First-principles data

MgWO4 (space group I41/amd) by PET-MAD-S 1.6 (machine-learned potential) → unit cell volume 302.7 Å³, number of formula units Z 4
monoclinic Nb2VWAl2 (space group C2/m, no. 12) by r2SCAN meta-GGA → unit cell volume 192.3 Å³, number of formula units Z 2, volume per atom 16.03 Å³
BiGeTe3 (space group P-31m) by r²SCAN+rVV10 → volume of the unit cell 342.3 Å³, number of atoms in the cell 10, volume per atom 34.23 Å³
hexagonal ordered Sn0.5Ge0.5 (space group P6_3mc, no. 186) by GFN1-xTB (tight binding) → volume of the conventional unit cell (4 atoms) 113.1 Å³, volume per atom 28.28 Å³
tetragonal Ti2ReC (space group I4mm, no. 107) by r2SCAN meta-GGA → unit cell volume 106.2 Å³, number of formula units Z 2, volume per atom 13.27 Å³
orthorhombic SrPtAs2O5 (space group Pnma, no. 62) by r2SCAN meta-GGA → unit cell volume 583.9 Å³, number of formula units Z 4
orthorhombic Ru2Ge (space group Pnma, no. 62) by MACE-MPA-0 (machine-learned potential) → conventional cell volume 168.6 Å³, number of atoms in the cell 12
cubic RuTe2 by GGA-PBEsol → volume of the conventional unit cell 259.2 Å³, number of formula units Z 4, volume per atom 21.60 Å³